With r2SCAN meta-GGA, we obtain for OSY (Cmce, #64) (T = 300 K) a cubic-to-harmonic force ratio in percent at classical thermal displacements of 15, a 4ph percentage of the scattering rate of heat-carrying modes of 5 and a percentage of lattice thermal conductivity from wave-like tunnelling of 6.
Calculations on AuGe4Rh2 (R-3m, #166) with r2SCAN meta-GGA yield a width of the hyperbolic frequency range of 0.00 eV and a ⟨ε2^inter⟩ (800–2500 nm) of 35.
With r²SCAN+rVV10, we obtain for the (010) surface of ZrSb (Cmcm) a surface energy of 1.12 J/m2.
Calculations on Mg6CdZnO8 (P4/mmm) with r2SCAN meta-GGA yield a highest phonon frequency ω_max of 691 1/cm, a highest LO phonon frequency at Γ of 686 1/cm, a centroid of the phonon DOS of 343 1/cm, a Debye temperature from the first moment of the phonon density of states of 659 K, a largest phonon band gap of 23 1/cm and a ZPVE of 63.9 meV per atom.
With r2SCAN meta-GGA, we obtain for PtRu2O6 (P-3m1) a K/μ of 1.92, a longitudinal sound velocity of 6.09 km s⁻¹, a transverse speed of sound of 3.37 km s⁻¹, a Debye sound velocity vD of 3.76 km s⁻¹, a Debye temp. of 503 K and a glass limit of κ_lat of 1.4 W/mK.
Calculations on AgHgO4V (C2, #5) with r2SCAN meta-GGA yield a formation energy relative to the convex hull of 28 meV per atom, a cohesive energy per atom of 4.19 eV atom⁻¹, a density of 7.08 g/cc and an energy of formation including the spin-orbit interaction of -1.420 eV atom⁻¹.
Calculations on Sb vacancy in β-SbO2 (C2/c) (site 4e at 0 0.21 0.25, in the growth that favours it most) with r²SCAN with HSE06 band edges yield an E_form at the VBM (q = -2) of 6.12 eV and an E_form at the VBM (q = -3) of 7.57 eV.
With HSE06 with spin–orbit coupling, we obtain for CdZnSeS (R3m) a carrier concentration n = p in the undoped material at 900 K of 2.1e+15 cm^-3.
Calculations on In2IrO5 (Cc, #9) with r2SCAN meta-GGA yield a density of 8.56 g/cc, an energy above the lowest-energy combination of other phases of 84 meV per atom, a cohesive energy per atom of 4.69 eV atom⁻¹ and a total DOS at the Fermi energy of 0.12 per eV per atom.
Calculations on Nd3Pd6Sb5 (Pmmn) with r2SCAN meta-GGA yield a g(EF) of 0.42 per eV per atom.
With r2SCAN meta-GGA, we obtain for CuGaMgY (F-43m, #216) an unscreened intraband plasma energy of 5.43 eV, a lowest-energy plasmon of 12.99 eV, a solar-weighted absorptance of an optically thick sample of 43 %, a luminous transmittance of a 10 nm thick film of 28 % and a ⟨ε2^inter⟩ (800–2500 nm) of 20.
With r2SCAN meta-GGA, we obtain for N2TiZr (P4/mmm, #123) (T = 300 K) a median heat-carrier MFP of 73 nm, a median group velocity of heat-carrying phonons of 4.4 km s⁻¹ and a median relaxation time τ of the heat carriers of 16 ps.